First-principles data

We ran PET-OMAD-S (machine-learned potential) on Au3Sn (Fm-3m) and found that its volume of the conventional unit cell is 298.0 Å³, its number of atoms in the cell is 16 and its volume per atom is 18.62 Å³.
When tetragonal B1 In1 Na2 S4 (I$\bar{4}$, No. 82) is calculated with HSE06, the unit cell volume is 344.4 Å³ and the number of atoms in the cell is 16.